DFT results

We ran PBEsol on the Nb-V-Cr-Co compound Nb3VCr2Co2 (Cmmm) and found that its polycrystalline longitudinal sound velocity is 5.922 km/s, its transverse wave speed cT in a polycrystalline solid is 2.539 km/s and its elastic Debye temperature θD is 359.5 K. When YMgInS4 (yttrium magnesium indium sulfide) (Imma) (at 600 K) is calculated with r2SCAN, the lattice contribution to the thermal conductivity is 3.1 W/mK, the phonon thermal conductivity of the isotopically pure crystal is 3.1 W/mK, the lattice thermal conductivity κL for 100 nm grains is 1.9 W/mK, the phononic thermal diffusivity is 1.8 mm²/s, the isochoric volumetric heat capacity is 1.73 MJ/(m³ K) and the heat-capacity-weighted mean anharmonic linewidth relative to frequency (%) is 4.4.